Task: estimate the r²SCAN result for Hg4OF6 (P63mc).
Answer: isochoric heat capacity (50 K) 94 J/(mol K), isochoric heat capacity (100 K) 166 J/(mol K), isochoric heat capacity (200 K) 228 J/(mol K), isochoric heat capacity (298 K) 250 J/(mol K), isochoric heat capacity (600 K) 267 J/(mol K) and isochoric heat capacity (1000 K) 272 J/(mol K)

Q: What does r²SCAN give for CaMgPt2P2 (Pmc2_1, no. 26)?
A: The energy above hull is 2 meV/atom, the cohesive energy is 4.73 eV/atom, the states at Fermi level is 0.16 per eV per atom, the unenhanced Sommerfeld coefficient is 2.34 mJ/(mol K²), the density is 7.82 g/cm³ and the formation energy with spin-orbit coupling is -1.060 eV/atom.

Q: What does PBEsol+DMFT give for Hf4Zr2FeAs2 (Amm2)?
A: The electronic heat capacity coefficient γ is 22.527 mJ/(mol K²).

Task: estimate the r²SCAN result for SrOs2P2 (I4/mmm, no. 139).
Answer: energy above hull 0.0 meV/atom, cohesive energy 5.72 eV/atom, states at Fermi level 0.35 per eV per atom, unenhanced Sommerfeld coefficient 4.10 mJ/(mol K²), density 9.41 g/cm³ and formation energy with spin-orbit coupling -0.730 eV/atom

Q: What does PBEsol+DMFT give for Ti3FeCo2 (P4/mmm, no. 123)?
A: The electronic heat capacity coefficient γ is 27.828 mJ/(mol K²).

Task: estimate the r²SCAN result for La3Cu2Zn7 (R-3m).
Answer: energy above hull 57 meV/atom, cohesive energy 2.79 eV/atom, states at Fermi level 0.58 per eV per atom, unenhanced Sommerfeld coefficient 16.3 mJ/(mol K²) and density 7.35 g/cm³

Q: What does r²SCAN give for W2MoAl (P4_2/mmc, no. 131)?
A: The energy above hull is 19 meV/atom, the cohesive energy is 6.43 eV/atom, the states at Fermi level is 0.40 per eV per atom, the unenhanced Sommerfeld coefficient is 3.76 mJ/(mol K²), the density is 13.32 g/cm³ and the formation energy with spin-orbit coupling is -0.124 eV/atom.

Q: What does r2SCAN+rVV10 give for LaSnTe (P4/nmm, no. 129)?
A: The energy above hull is 49 meV/atom, the cohesive energy is 4.67 eV/atom, the states at Fermi level is 0.59 per eV per atom, the unenhanced Sommerfeld coefficient is 4.20 mJ/(mol K²), the density is 6.79 g/cm³ and the formation energy with spin-orbit coupling is -1.271 eV/atom.

In the lab, Sc (P63/mmc) shows a heat capacity of 25.2 J/(mol K) (273 to 373 K, mean over 0-100 C).
Q: What does r²SCAN give for alpha-scandium (Sc)?
A: The isochoric heat capacity (50 K) is 5.7 J/(mol K), the isochoric heat capacity (100 K) is 15.7 J/(mol K), the isochoric heat capacity (200 K) is 22.0 J/(mol K), the isochoric heat capacity (298 K) is 23.6 J/(mol K), the isochoric heat capacity (600 K) is 24.6 J/(mol K) and the isochoric heat capacity (1000 K) is 24.8 J/(mol K).

Task: estimate the r²SCAN result for Sc3Cu4Si4 (Immm, no. 71).
Answer: isochoric heat capacity (50 K) 43 J/(mol K), isochoric heat capacity (100 K) 130 J/(mol K), isochoric heat capacity (200 K) 217 J/(mol K), isochoric heat capacity (298 K) 245 J/(mol K), isochoric heat capacity (600 K) 266 J/(mol K) and isochoric heat capacity (1000 K) 272 J/(mol K)

Q: What does PBEsol+DMFT give for CoNiCu2 (P-6m2, no. 187)?
A: The electronic heat capacity coefficient γ is 45.48 mJ/(mol K²).

Q: What does r²SCAN give for Y5Co2Ag2 (P-1)?
A: The energy above hull is 62 meV/atom, the cohesive energy is 4.11 eV/atom, the states at Fermi level is 0.82 per eV per atom, the unenhanced Sommerfeld coefficient is 17.37 mJ/(mol K²) and the density is 6.10 g/cm³.

Q: What does PBEsol+DMFT give for Ni3Pt4Cu (P4/mmm, no. 123) (under 10 GPa)?
A: The electronic heat capacity coefficient γ is 47.224 mJ/(mol K²).

Task: estimate the r²SCAN result for Cu6MgOF11 (P1).
Answer: energy above hull 111 meV/atom, cohesive energy 3.86 eV/atom, states at Fermi level 0.32 per eV per atom, unenhanced Sommerfeld coefficient 14.1 mJ/(mol K²) and density 4.74 g/cm³

Q: What does PBEsol+DMFT give for LaRuP (P4/nmm, no. 129)?
A: The electronic heat capacity coefficient γ is 1.587 mJ/(mol K²).

Q: What does r²SCAN give for Rh4Zn2GaSi (P4/mmm, no. 123)?
A: The energy above hull is 0.0 meV/atom, the cohesive energy is 4.74 eV/atom, the states at Fermi level is 0.17 per eV per atom, the unenhanced Sommerfeld coefficient is 3.28 mJ/(mol K²) and the density is 10.19 g/cm³.